Calculated properties

Ta2Pt3Se8 (space group Pbam), Ti substituting for Ta, in the growth regime where the defect forms most readily
functional: r2SCAN with HSE06 band edges
defect formation energy of the 0 charge state for E_F at the valence band edge: 0.80 eV
defect formation energy of the -1 charge state for E_F at the valence band edge: 0.93 eV

VMnGe (space group P-62m)
functional: DFT (r2SCAN)
E_f: -0.28 eV/atom

CaF2 (space group Fm-3m)
functional: HSE06+BSE
ground-state direct-exciton binding energy: 1.227 eV
n at 589 nm including e–h interaction: 1.528
experiment: exciton binding energy = 1 eV (single crystal, from exciton peak to conduction band bottom, spectra accuracy about 0.6 eV, X-ray emission/quantum yield spectra), refractive index = 1.4338 (cubic, single crystal, at 589 nm, 298 K)

P-3m1 BaMg2Bi2(0001) on R3m InSe(0001)
functional: r2SCAN+rVV10
interface separation energy: 0.356 J/m2
shortest distance across the interface: 2.98 Å

Y2Ni8P (space group Amm2)
functional: DFT (r2SCAN)
magnetic moment: 0.12 μB per atom

spinel MgRh2O4
functional: DFT (r2SCAN)
wavenumber of the most intense infrared band: 514 1/cm
intensity of the strongest infrared line: 3136 km/mol
total infrared intensity: 4008 km/mol
maximum polar-mode LO frequency ω_LO: 645 1/cm

La3MoO7(010) surface (space group P212121), top layer 2 O (out of 3 O), then a half layer of La2Mo2, O (out of 3 O), O, La4O6, O, 3 O and La2Mo2
functional: r2SCAN+U
surface energy σ: 1.06 J/m2

EuNiSbH (space group P3m1)
functional: DFT (r2SCAN)
density of states at the Fermi level with spin-orbit coupling: 0.88 per eV per atom

NbAu4 (space group I4/mmm)
functional: DFT (r2SCAN)
cell volume per atom: 17.5 Å³/atom

Ba3Pt2Au3 (space group Cmcm)
functional: DFT (r2SCAN)
cell volume per atom: 28.9 Å³/atom

Ni5Pt7 (space group Pmm2)
functional: DFT (r2SCAN)
single-crystal elastic constant C44: 108 GPa
single-crystal elastic constant C55: 114 GPa
single-crystal elastic constant C66: 67.8 GPa

K3Na2TlBr6 (space group C2/m)
functional: r2SCAN+rVV10
E_hull: 26 meV atom⁻¹
atomization energy per atom: 3.08 eV/atom
density: 3.65 g/cc
formation energy with SOC: -1.706 eV/atom

ErIrSi3 (space group I4mm)
functional: DFT-PBEsol
cell volume per atom: 16.7 Å³/atom

Ca2PdGe3 (space group P6/mmm)
functional: DFT (r2SCAN)
unscreened plasma energy ħω_pl: 3.4 eV
v_F,rms: 0.67 ×10⁶ m/s
D(E_F) including both spins: 0.21 per eV per atom
λ: 0.28
electron-phonon coupling parameter for transport: 0.31
median phonon energy weighted by α_tr²F(ω)/ω: 11 meV

Sr2PaScAs4 (space group P2/m)
functional: r2SCAN shifted to the HSE06 gap + SOC
n(589 nm) at 43° from c: 3.27
n (λ = 589 nm, E at 24° to a): 3.75
n_b(589 nm): 3.82

NaCoF3 (space group Pnma)
functional: r2SCAN+U
dE_g/dP: -14.9 meV/GPa
calculated slope of E_g versus the natural logarithm of volume: 1.13 eV
calculated change in the smallest direct energy gap per unit volumetric strain: 1.16 eV
log-log slope of magnetic moment versus volume: 0.04
bulk modulus: 75.9 GPa

arsenic pentaselenide (space group P21/c)
functional: DFT (r2SCAN)
cell volume per atom: 31.1 Å³/atom

CaLa2CoBi (space group Imma), +0.5% biaxial strain in the (001) plane
functional: DFT (r2SCAN)
calculated E_gap: 0.00 eV

NbMnIrGa (space group F-43m)
functional: DFT (r2SCAN)
4d-projected local density of states at the Fermi level per eV per niobium atom: 0.57
3d-projected local density of states at the Fermi level per eV per manganese atom: 0.84
5d-projected local density of states at the Fermi level per eV per iridium atom: 0.37
4s-projected local density of states at the Fermi level per eV per gallium atom: 0.034
4p-projected local density of states at the Fermi level per eV per gallium atom: 0.11

double perovskite La2ZnIrO6(010) surface, 5.7 Å thick
functional: hybrid DFT (HSE06)
surface ionization potential: 5.36 eV

GaN/In0.125Al0.875N on ZnO(0001)
functional: HSE06 + SOC
CBO (In0.125Al0.875N − GaN): 0.700 eV
calculated band gap of GaN: 3.04 eV
calculated band gap of In0.125Al0.875N: 4.15 eV

AgBiZrS4 (space group Imma), electrons
functional: r2SCAN + SOC
remark: The undoped crystal's own electrons and holes change the coefficient by 10 μV/K or more up to 10¹⁸ per cm³ at 900 K, and the second set's often at heavier doping and lower temperature too. Those values hang on the gap, and on giving electrons and holes the same relaxation time. r2SCAN usually makes a gap too narrow. HSE06 gives these bands a gap of 1.32 eV
thermopower at 300 K for a doping level of 1e+18 cm⁻³: -422 μV/K
thermopower at 300 K for a doping level of 1e+19 cm⁻³: -236 μV/K
thermopower at 300 K for a doping level of 1e+20 cm⁻³: -112 μV/K
thermopower at 300 K for a doping level of 1e+21 cm⁻³: -24 μV/K

Tl3SbS3 (space group R3m), Sb vacancy
functional: hybrid DFT (HSE06)
charge-state transition level (+/2+) referenced to the VBM: 0.24 eV
charge-state transition level (+/2+) under the CBM: 1.69 eV
charge-state transition level (3-/-) referenced to the VBM: 1.48 eV
charge-state transition level (3-/-) under the CBM: 0.45 eV

Sn7Te10 (space group R-3m)
functional: r2SCAN+rVV10
vibrational free energy F_vib at T = 50 K: 15 meV atom⁻¹
vibrational free energy F_vib at T = 100 K: 7 meV atom⁻¹
vibrational free energy F_vib at T = 200 K: -25 meV atom⁻¹
vibrational free energy F_vib at T = 298 K: -69 meV atom⁻¹
vibrational free energy F_vib at T = 600 K: -248 meV atom⁻¹
vibrational free energy F_vib at T = 1000 K: -546 meV atom⁻¹